Compound, Symmetry, Case, Method, Remark, Formation energy ΔEf with the Fermi level at the center of the bandgap [eV]
BiBa2O4, P1, "F(O), Wyck. 1a, frac. coords. 0.63 0.63 0.18, most defect-favoring growth limit", r2SCAN with HSE06 band edges, further charges may be stable, 0.56